Calculations on GeSbF₅ (P1, no. 1) with r2SCAN and r2SCAN+rVV10 (remark: signs depend on the cell's orientation) yield a bare electronic contribution to r42 of -0.26 pm/V, a bare electronic contribution to r51 of -0.58 pm/V, a bare electronic contribution to r33 of -0.40 pm/V, a bare electronic contribution to r12 of -0.35 pm/V, a bare electronic contribution to r31 of -0.21 pm/V and a bare electronic contribution to r62 of 0.28 pm/V.